First-principles data

YCuOS (space group R-3m) by r2SCAN meta-GGA -> volume of the conventional unit cell (hexagonal axes, Z = 6) 369.1 Å³
KCaGd$_2$Y$_3$O$_5$Cl$_6$ (space group Cm, no. 8) by r2SCAN meta-GGA -> volume of the conventional unit cell (36 atoms) 834.1 Å³
TaV$_2$N$_3$ (space group P6$_3$mc, no. 186) by MACE-MPA-0 (machine-learned potential) (remark: doubtful: it relaxed to a cell whose proportions differ from the given one's by over 8%) -> unit-cell volume (12 atoms) 133.9 Å³
Zn$_2$PbO$_4$ (space group Cmmm, no. 65) by HSE06 hybrid DFT -> volume of the unit cell 176.2 Å³, number of formula units Z 2
CuPt-ordered InGaAs$_2$ (space group R3m, no. 160) by PBE+D3 -> cell volume V (hexagonal axes) 312.9 Å³, number of formula units Z 3
RbNaTeBr$_4$Cl$_2$ (space group C2, no. 5) by r2SCAN meta-GGA -> volume of the unit cell (18 atoms) 665.6 Å³
Y$_3$BiO (space group Pm$\bar{3}$m, no. 221) by HSE12s -> unit cell volume 109.7 Å³, number of formula units Z 1
SnO$_2$ (space group I4/m, no. 87) by PET-OMAD-S (machine-learned potential) -> cell volume (24 atoms) 364.5 Å³